* KPtUS3 (Cmcm): HSE calculated band gap 0.45 eV
* TiV₄Mo (F4̄3m): r²SCAN absorption of a small sphere in water (400 to 700 nm) 10 μm²/μm³, absorption of a small sphere in water (700 to 1350 nm) 2.9 μm²/μm³
* SrZr(PO₄)₂ (P1̄), manganese dopant on a zirconium site: HSE (remark: further charges may be stable) transition level above valence band (0/-1) 1.93 eV, transition level below conduction band (0/-1) 4.17 eV, transition level above valence band (-1/-2) 3.26 eV, transition level below conduction band (-1/-2) 2.83 eV
* Ru₄IrGa₅ (P4/mmm): r²SCAN calculated band gap with spin-orbit coupling 0.00 eV
* Ag₂GaBSe₄ (I4̄), hole carriers: HSE06 with spin–orbit coupling Seebeck coefficient at 900 K (doping 1e+18 per cm³) 760 μV/K, Seebeck coefficient at 900 K (doping 1e+19 per cm³) 562 μV/K, Seebeck coefficient at 900 K (doping 1e+20 per cm³) 366 μV/K, Seebeck coefficient at 900 K (doping 1e+21 per cm³) 177 μV/K
* In₂TeSe₂ (I4₁md), electrons as charge carriers: r2SCAN with spin–orbit coupling Seebeck coefficient at 900 K (doping 1e+18 per cm³) -457 μV/K, Seebeck coefficient at 900 K (doping 1e+19 per cm³) -268 μV/K, Seebeck coefficient at 900 K (doping 1e+20 per cm³) -138 μV/K
* Ba3Ga3TaSi2O14 (P321): r²SCAN (remark: signs depend on the cell's orientation) ions' part of the Pockels coefficient (r11) 0.59 pm/V, ions' part of the Pockels coefficient (r41) 0.35 pm/V
* LaAu₂Sb (Pmmn): r²SCAN elastic constant (C44) 21.7 GPa, elastic constant (C55) 8.5 GPa, elastic constant (C66) 38.0 GPa
* RbCl(110) [Fm3̄m] covered by NiAl(110) [Pm3̄m]: r2SCAN+rVV10 shortest distance across 2.43 Å, interface dipole 1.36 eV
* pyrochlore Nd₂Ru₂O₇: r²SCAN (remark: may be too low, without LO-TO splitting) highest phonon frequency 650 cm-1
* Ba₂As (Fm3̄m): AM05 calculated band gap 0.00 eV
* Cs3NaTl2F9 (P-3m1): r²SCAN calculated band gap 0.00 eV
* RbAu(SeO₄)₂ (C2/m), electrons as charge carriers: HSE06 with spin–orbit coupling highest power factor over relaxation time (300 K) 23 ×10¹⁰ W/(m K² s), highest power factor over relaxation time (600 K) 33 ×10¹⁰ W/(m K² s), highest power factor over relaxation time (900 K) 39 ×10¹⁰ W/(m K² s)
* Ba₂MgPd₄Sb₃ (P4̄m2): r²SCAN states at Fermi level with spin-orbit coupling 0.48 per eV per atom
* YScAl₂N₄ (P4mm): MACE-MPA-0 (machine-learned potential) lowest optical phonon at the zone centre (negative if imaginary) -245.1 cm⁻¹
* BaLa₄Ti₄O₁₅ (P3̄c1): r²SCAN energy above hull 20 meV/atom, cohesive energy 6.88 eV/atom, density 6.27 g/cm³
* MgZn2As2 (P-3m1), temperature: 300, bands: hse06, carriers: electrons, doping: 19: r2SCAN's bands fitted to HSE06's (with spin-orbit coupling) band gap of the bands used, in HSE06 with spin-orbit coupling 0.58 eV
* NbC(100) contact to 1L-α-In₂Se₃ (octahedral In down): r2SCAN+rVV10 with HSE06 band edges (remark: the sheet didn't stay whole; this method failed a lab check: a barrier's change between two contacts, against spectra) electron barrier -0.505 eV, hole barrier 2.043 eV
* YTaCo₄B₄ (P4/mmm): GGA-PBEsol net moment 0.00 μB per atom
* MgCuSi (C2/m): r²SCAN states at the Fermi level 0.23 per eV per atom
* AgGa₃Al₃ (P1̄): r²SCAN resistivity times mean free path along worst axis 9.89 ×10⁻¹⁶ Ω m²
* In₂Cr₂Ti₄N₅ (P3̄m1): r²SCAN net moment 0.00 μB per atom
* monoclinic ZrO₂, V_Zr-mediated Mg_Zr diffusion, q = -6: HSE (remark: The guest and the vacancy have formal charges of one sign, so they may repel, and be kept together only by the definition; this method missed its lab check) migration barrier (along [0 0 1]) 2.01 eV
* BaCa₂Cu₂Ge₂ (R3̄m): r²SCAN electrons per atom (filled shells, Ba 5p) 6.0, band centre from the Fermi level (filled shells, Ba 5p) -13.80 eV, electrons per atom (filled shells, Cu 3d) 9.8, band centre from the Fermi level (filled shells, Cu 3d) -2.83 eV, electrons per atom (filled shells, Ge 4s) 1.7, band centre from the Fermi level (filled shells, Ge 4s) -8.24 eV